{"compound": "ordered In0.875Al0.125Sb", "space_group": "F-43m", "system": "neutral aluminum-site vacancy, Al-rich", "method": "r2SCAN+rVV10", "unrelaxed formation energy [eV]": 2.92}
{"compound": "MnRh", "space_group": "Pm-3m", "system": "neutral Rh vacancy, Rh-rich", "method": "r²SCAN", "unrelaxed formation energy [eV]": 1.60, "change of net moment [μB]": 0.4}
{"compound": "IrGe", "space_group": "Pnma", "system": "neutral Ge vacancy, Ge-rich", "method": "r²SCAN", "remark": "ends as Ir on Ge's site beside a vacancy of Ir", "unrelaxed formation energy [eV]": 3.47, "change of net moment [μB]": 0.0}
{"compound": "LaNi2Si2", "space_group": "I4/mmm", "system": "neutral lanthanum-site vacancy, La-rich", "method": "r²SCAN", "unrelaxed formation energy [eV]": 4.80, "change of net moment [μB]": 0.0}
{"compound": "wurtzite-stannite Ag2ZnGeS4", "system": "neutral silver-site vacancy, Ag-rich", "method": "r²SCAN", "unrelaxed formation energy [eV]": 1.05}
{"compound": "orthorhombic Ru2Ge3", "system": "neutral ruthenium-site vacancy, site 4c at 0 0.04 0.25, Ru-rich", "method": "r²SCAN", "unrelaxed formation energy [eV]": 2.97, "change of net moment [μB]": 0.0}
{"compound": "Zr3AlC2 MAX phase", "space_group": "P63/mmc", "system": "neutral carbon-site vacancy, C-rich", "method": "r²SCAN", "unrelaxed formation energy [eV]": 3.21, "change of net moment [μB]": 0.0}
{"compound": "Sc2GeN", "space_group": "R-3m", "system": "neutral nitrogen-site vacancy, N-rich", "method": "r²SCAN", "unrelaxed formation energy [eV]": 5.46, "change of net moment [μB]": 0.0}
{"compound": "LaCu2Ge2", "space_group": "I4/mmm", "system": "neutral copper-site vacancy, Cu-rich", "method": "r²SCAN", "unrelaxed formation energy [eV]": 0.94, "change of net moment [μB]": 0.0}
{"compound": "CdZn3Se4", "space_group": "P-43m", "system": "neutral Se vacancy, Se-rich", "method": "r²SCAN", "unrelaxed formation energy [eV]": 4.34, "change of net moment [μB]": 0.0}
{"compound": "B2 HfCo", "space_group": "Pm-3m", "system": "neutral hafnium-site vacancy, Hf-rich", "method": "r²SCAN", "remark": "ends as Co on Hf's site beside a vacancy of Co", "unrelaxed formation energy [eV]": 4.05, "change of net moment [μB]": -0.9}
{"compound": "MgCuAl4", "space_group": "Cmcm", "system": "neutral aluminum-site vacancy, site 4c at 0 0.57 0.25, Al-rich", "method": "r²SCAN", "unrelaxed formation energy [eV]": 0.86, "change of net moment [μB]": 0.0}
{"compound": "CuAl2Si2O7F2", "space_group": "Pnma", "system": "neutral Cu vacancy, Cu-rich", "method": "r²SCAN", "unrelaxed formation energy [eV]": 5.68, "change of net moment [μB]": 1.1}
{"compound": "TbSnGe", "space_group": "Cmcm", "system": "neutral germanium-site vacancy, Ge-rich", "method": "r²SCAN", "unrelaxed formation energy [eV]": 1.94}
{"compound": "PbNb3S6", "space_group": "P63/mcm", "system": "neutral lead-site vacancy, Pb-rich", "method": "r²SCAN", "unrelaxed formation energy [eV]": 1.50, "change of net moment [μB]": 0.0}
{"compound": "Y3ScSb2", "space_group": "Ibam", "system": "neutral scandium-site vacancy, Sc-rich", "method": "r2SCAN+rVV10", "unrelaxed formation energy [eV]": 1.68, "change of net moment [μB]": -1.7}
{"compound": "Sn2P2S6", "space_group": "Pc", "system": "neutral P vacancy, site 2a at 0.33 0.14 0.77, P-rich", "method": "r²SCAN", "unrelaxed formation energy [eV]": 6.62, "change of net moment [μB]": 1}
{"compound": "TbMgNi", "space_group": "Cmcm", "system": "neutral terbium-site vacancy, Tb-rich", "method": "r²SCAN", "remark": "ends as Ni on Tb's site beside a vacancy of Ni", "unrelaxed formation energy [eV]": 3.67, "change of net moment without 4f moments [μB]": 0.0}
{"compound": "Rb2TiF6", "space_group": "P63mc", "system": "neutral fluorine-site vacancy, site 6c at 0.48 0.52 0.96, F-rich", "method": "r²SCAN", "unrelaxed formation energy [eV]": 6.04, "change of net moment [μB]": 1}
{"compound": "AgCr2S4", "space_group": "Fd-3m", "system": "neutral chromium-site vacancy, Cr-rich", "method": "r²SCAN", "unrelaxed formation energy [eV]": 5.40, "change of net moment [μB]": -5.8}
{"compound": "WMo", "space_group": "Cmmm", "system": "neutral W vacancy, W-rich", "method": "r²SCAN", "unrelaxed formation energy [eV]": 3.50, "change of net moment [μB]": 0.0}